First-principles data

TiTaMnFe (F-43m)
functional: r2SCAN
reflectivity for light of wavelength 450 nm: 62 %
reflectivity for light of wavelength 550 nm: 58 %
reflectivity for light of wavelength 633 nm: 57 %
reflectivity for light of wavelength 650 nm: 57 %